r2SCAN+rVV10 run on C2/m HgCdO2(11-1) on I-42d CdGeAs2(110) finished: work of separation (WoS) = 0.797 J/m², shortest distance across the interface = 1.76 Å, interfacial dipole energy = -0.248 eV